CaGdTiTaO7 [Imma], (100) facet / r²SCAN / surface energy: 1.27 J/m2